Calculated properties

## Hg3Be5S7Se [P3m1]
DFT-PBEsol results
unit cell volume (16 atoms): 291.9 Å³

## AgTi7 [Fm-3m]
vdW-DF results
cell volume V (32 atoms): 572.1 Å³
volume per atom: 17.88 Å³

## PbSnHg2Se4 [R3m]
DFT (r2SCAN) results
cell volume V (hexagonal axes, Z = 3): 620.9 Å³

## Cs2NaSbCl6 double perovskite
optB88-vdW results
cell volume V: 1263 Å³
number of atoms in the cell: 40

## Na2BaSb4O8 [P-4]
DFT (r2SCAN) results
unit-cell volume (15 atoms): 350.2 Å³
volume per atom: 23.35 Å³

## Co3Pd2 [P-3m1, no. 164]
PET-OMat-S (machine-learned potential) results
volume of the conventional unit cell (10 atoms): 128.2 Å³
volume per atom: 12.82 Å³

## CsCl-type TaRu
DFT-PBE results
volume of the conventional unit cell (Z = 1): 31.77 Å³

## Mg2Ir3As [P63/mmc]
DFT-PBEsol results
unit cell volume: 189.4 Å³
number of atoms in the cell: 12

## SrZrSbAsO8 [Cm]
hybrid DFT (HSE06) results
conventional cell volume (24 atoms): 382.2 Å³

## LiRuF6 [R-3, no. 148]
DFT (r2SCAN) results
unit cell volume (hexagonal axes, 24 atoms): 295.4 Å³

## AgBiTe2 [I-42d, no. 122]
PBEsol+D3 results
cell volume V: 570.7 Å³
number of atoms in the cell: 16

## Au4Al [I4/m, no. 87]
hybrid DFT (HSE06) results
unit cell volume (Z = 2): 169.3 Å³

## YLuO3 [P-3m1, no. 164]
SevenNet-0 (machine-learned potential) results
unit cell volume: 132.9 Å³
number of atoms in the cell: 10

## Ca2As2O7 [P-1, no. 2]
DFT-PBEsol results
unit cell volume (22 atoms): 285.3 Å³

## PbAtI [Cm, no. 8]
rVV10 results
cell volume (24 atoms): 1056 Å³

## V4RuIr3 [Pmc21, no. 26]
DFT (r2SCAN) results
unit cell volume (16 atoms): 217.8 Å³
volume per atom: 13.61 Å³